| Formula | Space group | Method | Remark | Result |
|---|---|---|---|---|
| trigonal Pt2PdNi3 | No. 156 | EAM (force field) | - | unit-cell volume 78.38 Å³; number of atoms in the cell 6; volume per atom 13.06 Å³ |
| trigonal Zr2VCN2 | No. 164 | DFT-PBE | doubtful | unit-cell volume 67.75 Å³; number of atoms in the cell 6; volume per atom 11.29 Å³ |
| monoclinic HgSn3SbAs | No. 11 | r²SCAN+rVV10 | - | unit-cell volume 316.8 Å³; number of formula units Z 2 |
| hexagonal YInH6O6 | No. 174 | LAK | - | unit-cell volume (14 atoms) 121.0 Å³ |
| monoclinic ScCuSi3 | No. 10 | DFT (r2SCAN) | - | unit-cell volume (Z = 2) 158.3 Å³ |
| monoclinic Pb5SnSTeSe4 | No. 8 | MACE-MPA-0 (machine-learned potential) | - | unit-cell volume (Z = 2) 730.4 Å³; volume per atom 30.44 Å³ |
| monoclinic C8H6Br4 | No. 14 | r²SCAN+rVV10 | - | unit-cell volume (36 atoms) 506.5 Å³ |
| rhombohedral YAlO3 | No. 167 | DFT-PBE | - | unit-cell volume (hexagonal axes) 312.0 Å³; number of formula units Z 6 |
| rhombohedral K2TiMoO6 | No. 160 | DFT (r2SCAN) | - | unit-cell volume (hexagonal axes, Z = 3) 371.1 Å³ |
| monoclinic Mn3InF9 | No. 8 | r²SCAN+U | - | unit-cell volume 441.7 Å³; number of formula units Z 2 |
| tetragonal Hf2N | No. 136 | PET-MAD-S 1.6 (machine-learned potential) | - | unit-cell volume 91.62 Å³; number of formula units Z 2; volume per atom 15.27 Å³ |
| tetragonal Sr2HfRuO6 | No. 87 | RPBE | - | unit-cell volume 269.7 Å³; number of formula units Z 2 |
| Cd7ZnS8 | P3m1 | DFT-PBEsol | - | unit-cell volume (16 atoms) 382.8 Å³; volume per atom 23.93 Å³ |
| tetragonal Ir4Ni | No. 87 | PET-OMat-S (machine-learned potential) | - | unit-cell volume (Z = 2) 138.6 Å³ |
| β-Si3N4 | No. 176 | DFT-PBE | - | unit-cell volume (14 atoms) 148.8 Å³; volume per atom 10.63 Å³ |
| tetragonal SrScB4C4 | No. 83 | PET-OMAD-S (machine-learned potential) | - | unit-cell volume 101.1 Å³; number of atoms in the cell 10; volume per atom 10.11 Å³ |